DFT results

According to r2SCAN + SOC, AgCdGaTe3 (Cm) (remark: The undoped crystal's own electrons and holes change the coefficient by 10 μV/K or more up to 10¹⁹ per cm³ at 600 K and up to 10¹⁹ at 900 K, and the second set's often at heavier doping and lower temperature too. Those values, of which some even have their sign reversed, hang on the gap, and on giving electrons and holes the same relaxation time. r2SCAN usually makes a gap too narrow. HSE06 gives these bands a gap of 0.61 eV) has an intrinsic σ/τ at 300 K of 0.010 ×10¹⁸ per Ω m s, an intrinsic σ/τ at 600 K of 0.27 ×10¹⁸ per Ω m s and an intrinsic σ/τ at 900 K of 1.0 ×10¹⁸ per Ω m s.
At the HSE06 + SOC level, chalcopyrite MgGeAs2 shows a σ_a/τ (undoped, 900 K) of 0.00031 ×10¹⁸ per Ω m s and a σ_cc/τ at zero doping and T = 900 K of 0.00033 ×10¹⁸ per Ω m s.
At the r2SCAN + SOC level, BiAs2S4 (P1) (remark: The undoped crystal's own electrons and holes change the coefficient by 10 μV/K or more up to 10¹⁸ per cm³ at 900 K, and the second set's often at heavier doping and lower temperature too. Those values hang on the gap, and on giving electrons and holes the same relaxation time. r2SCAN usually makes a gap too narrow. HSE06 gives these bands a gap of 1.36 eV) shows a σ/τ in the direction of maximum conductivity at zero doping and T = 600 K of 0.00053 ×10¹⁸ per Ω m s, a σ/τ in the direction of maximum conductivity at zero doping and T = 900 K of 0.023 ×10¹⁸ per Ω m s, a second-largest principal value of intrinsic σ/τ at 600 K of 0.00031 ×10¹⁸ per Ω m s, a second-largest principal value of intrinsic σ/τ at 900 K of 0.014 ×10¹⁸ per Ω m s, an undoped electrical conductivity over relaxation time along the third principal axis at 600 K of 0.00020 ×10¹⁸ per Ω m s and an undoped electrical conductivity over relaxation time along the third principal axis at 900 K of 0.0091 ×10¹⁸ per Ω m s.
According to r2SCAN + SOC, the strontium magnesium bismuth antimonide SrMg2BiSb (P3m1) (remark: The undoped crystal's own electrons and holes change the coefficient by 10 μV/K or more up to 10¹⁸ per cm³ at 900 K, and the second set's often at heavier doping and lower temperature too. Those values hang on the gap, and on giving electrons and holes the same relaxation time. r2SCAN usually makes a gap too narrow. HSE06 gives these bands a gap of 0.86 eV) has a σ_a/τ (undoped, 600 K) of 0.0046 ×10¹⁸ per Ω m s, a σ_a/τ (undoped, 900 K) of 0.11 ×10¹⁸ per Ω m s, a σ_cc/τ at zero doping and T = 600 K of 0.0016 ×10¹⁸ per Ω m s and a σ_cc/τ at zero doping and T = 900 K of 0.040 ×10¹⁸ per Ω m s.
At the HSE06 + SOC level, Ca3AsN (Pnma) shows an intrinsic σ/τ at 900 K of 0.00017 ×10¹⁸ per Ω m s.
According to r2SCAN + SOC, the tantalum phosphide TaP (I4_1md) (remark: The undoped crystal's own electrons and holes change the coefficient by 10 μV/K or more up to 10²⁰ per cm³ at 300 K, up to 10²⁰ at 600 K and up to 10²¹ at 900 K, and the second set's often at heavier doping and lower temperature too. Those values, of which some even have their sign reversed, hang on the overlap, and on giving electrons and holes the same relaxation time. r2SCAN can close a real gap. HSE06 gives these bands no gap) has an intrinsic σ/τ at 300 K of 17 ×10¹⁸ per Ω m s, an intrinsic σ/τ at 600 K of 29 ×10¹⁸ per Ω m s and an intrinsic σ/τ at 900 K of 42 ×10¹⁸ per Ω m s.
At the r2SCAN + SOC level, the calcium yttrium telluride CaY2Te4 (P2/m) (remark: The undoped crystal's own electrons and holes change the coefficient by 10 μV/K or more up to 10¹⁹ per cm³ at 900 K, and the second set's often at heavier doping and lower temperature too. Those values hang on the gap, and on giving electrons and holes the same relaxation time. r2SCAN usually makes a gap too narrow. HSE06 gives these bands a gap of 0.90 eV) shows an undoped electrical conductivity over relaxation time along the third principal axis at 300 K of 2.9e-06 ×10¹⁸ per Ω m s, an undoped electrical conductivity over relaxation time along the third principal axis at 600 K of 0.0046 ×10¹⁸ per Ω m s and an undoped electrical conductivity over relaxation time along the third principal axis at 900 K of 0.079 ×10¹⁸ per Ω m s.
At the HSE06 + SOC level, the barium calcium zinc telluride BaCaZnTe3 (Cmcm) shows a σ_a/τ (undoped, 900 K) of 0.00015 ×10¹⁸ per Ω m s, an intrinsic electrical conductivity in the b direction divided by the relaxation time at 900 K of 5.6e-05 ×10¹⁸ per Ω m s and a σ_cc/τ at zero doping and T = 900 K of 5.4e-05 ×10¹⁸ per Ω m s.